First-principles data

Compound; Symmetry; Case; Functional; Remark; Result
Sc₂Pt₂Ag; P4/mbm; -; r2SCAN meta-GGA; -; "elastic modulus c11 167 GPa; elastic modulus c12 115 GPa; elastic modulus c13 106 GPa; elastic modulus c33 150 GPa; elastic modulus c44 48.6 GPa; elastic modulus c66 51.8 GPa"
AcOsSi₂; P2₁/m; -; r2SCAN meta-GGA; -; "imaginary part of the interband dielectric function at 3 eV 14; imaginary part of the interband dielectric function at 5 eV 9.7"
Ca₃PtAl₃Ge₂; P-62m; -; r2SCAN meta-GGA; -; "ħω_p 3.31 eV; rms band velocity at the Fermi level 5.25 ×10⁵ m/s; figure of merit ρ0λ 26.2 ×10⁻¹⁶ Ω m²; minimum plasma energy ħω_p 2.89 eV; largest principal value of ωp 3.49 eV; ρλ along the most favorable axis 24.2 ×10⁻¹⁶ Ω m²"
SrPdSnSi₂; I4mm; -; r2SCAN meta-GGA; -; formation energy from the elements -0.47 eV atom⁻¹
YZnAsO; P4/nmm; H interstitial, at the chemical potential limit most favorable to the defect; r²SCAN with HSE06 band edges; -; "formation energy in the +1 charge state with the Fermi level at the valence band maximum 1.54 eV; formation energy in the 0 charge state with the Fermi level at the valence band maximum 2.63 eV; formation energy in the -1 charge state with the Fermi level at the valence band maximum 2.69 eV"
Pt3Ag2Cu; P-3m1; -1% uniaxial strain along [11-20]; EAM (force field); -; mean atomic volume 14.6 Å^3/atom
TiNbC; P3m1; superlattice period 1 + 1; HSE06 hybrid DFT; -; mean atomic volume 13.3 Å^3/atom
Ca₃SbO₆; R-3; -; r2SCAN meta-GGA; -; net magnetic moment μ 0.10 μB/atom
Y₆Ge₂SiSe₃; C2/m; -; r²SCAN+rVV10; -; "CIE 1976 lightness 65; a* value 3; CIE 1976 b* coordinate 2; metric chroma C*ab 4"
CdHgZn₂S₄; Pm; keeping the CdHgZn₂Se₄ lattice; GGA-PBEsol; -; "arithmetic mean of the Voigt and Reuss shear moduli 23.43 GPa; Young's modulus (Voigt–Reuss–Hill average) 56.93 GPa; Poisson's ratio (Hill) 0.215; aggregate compressional wave velocity VP 3.707 km/s; aggregate shear-wave velocity VS 2.234 km/s"
Nb₄CuSi (001); P4/mcc; CuSi-terminated, with 4 Nb beneath; r2SCAN meta-GGA; -; WF 4.54 eV
Ca2MgV2O8·2H2O; P-1; -; r2SCAN meta-GGA; -; "hull distance 0.0 meV/atom; E_coh 5.21 eV atom⁻¹; mass per unit volume 3.08 g/cc"
amorphous (SiO₂)₀.₈₁(P₂O₅)₀.₁₅₅(Y₂O₃)₀.₀₃₆; -; -; r2SCAN meta-GGA; a learned potential made the glass; static relative permittivity εr 4.541
wurtzite-derived manganese germanium nitride; -; -; r2SCAN meta-GGA; -; "me* along c 0.30 m_0; electron effective mass along the b axis 0.32 m_0; a-axis electron effective mass 0.35 m_0"
ordered Ba₀.₅Sr₀.₅Te; R-3m; -1.5% strain applied along the [11-20] axis; SG4; -; theoretical smallest direct gap 1.934 eV
KGa₂VO₆; C2/c; -; r2SCAN meta-GGA; -; "electron effective mass along the b axis 2.5 m_0; me* along [10−1] 2.6 m_0; electron effective mass at 23° from [101] 3.5 m_0"